| formula | symmetry | method | result |
|---|---|---|---|
| Bi2AlSc6 | P-62m | DFT-r2SCAN | per-atom electron population of the occupied Bi(6p) states 4.1; band center ε_6p − EF of occupied Bi states -3.30 eV |
| SrTl4Cl6 | R-3c | r2SCAN+rVV10 | per-atom electron population of the occupied Tl(6s) states 1.9; centre of gravity of the occupied Tl 6s states with respect to the top of the valence band -3.18 eV; per-atom electron population of the occupied Tl(6p) states 0.7; per-atom electron population of the occupied Cl(3p) states 5.6; centre of gravity of the occupied Cl 3p states with respect to the top of the valence band -1.72 eV |
| ZnRb2Si3O8 | P1 | DFT-r2SCAN | per-atom electron population of the occupied Rb(4p) states 6.0; centre of gravity of the occupied Rb 4p states with respect to the top of the valence band -8.93 eV; per-atom electron population of the occupied Zn(3d) states 9.9; centre of gravity of the occupied Zn 3d states with respect to the top of the valence band -3.50 eV; per-atom electron population of the occupied Si(3p) states 0.9; centre of gravity of the occupied Si 3p states with respect to the top of the valence band -4.80 eV |
| Ag2CuSe2O6 | C2/m | r2SCAN+U+rVV10 | per-atom electron population of the occupied O(2p) states 4.9; centre of gravity of the occupied O 2p states with respect to the top of the valence band -3.73 eV |
| Pd2YSrP2 | P-3m1 | DFT-r2SCAN | per-atom electron population of the occupied Y(4d) states 1.9; per-atom electron population of the occupied Pd(4d) states 9.3; band center ε_4d − EF of occupied Pd states -3.38 eV; per-atom electron population of the occupied P(3p) states 4.1; band center ε_3p − EF of occupied P states -3.11 eV |
| SrAs3 (strontium triarsenide) | C2/m | r2SCAN+rVV10 | per-atom electron population of the occupied As(4s) states 1.7; band center ε_4s − EF of occupied As states -11.28 eV; per-atom electron population of the occupied As(4p) states 3.7; band center ε_4p − EF of occupied As states -3.53 eV |
| Mg6AuGa | I4/mmm | DFT-r2SCAN | per-atom electron population of the occupied Au(5d) states 9.8; band center ε_5d − EF of occupied Au states -5.12 eV; per-atom electron population of the occupied Ga(4s) states 1.8; band center ε_4s − EF of occupied Ga states -6.21 eV; per-atom electron population of the occupied Ga(4p) states 3.5; band center ε_4p − EF of occupied Ga states -2.85 eV |
| AgAs | P2_12_12_1 | DFT-r2SCAN | per-atom electron population of the occupied Ag(4d) states 9.8; band center ε_4d − EF of occupied Ag states -4.74 eV; per-atom electron population of the occupied As(4s) states 1.7; band center ε_4s − EF of occupied As states -11.12 eV; per-atom electron population of the occupied As(4p) states 3.6; band center ε_4p − EF of occupied As states -3.53 eV |